Computed values

## NaLiB2O4 (C2)
MACE-MPA-0 (machine-learned potential) results
cell volume V: 393.8 Å³
number of formula units Z: 6